Compound, Space group, Case, Method, E_form at the VBM (q = 0) [eV]
rhombohedral Ag3NSeO3, R3c, "interstitial Ag (Ag_{i}), assuming phase equilibrium with the bulk decomposition products", r2SCAN with HSE06 band edges, 1.88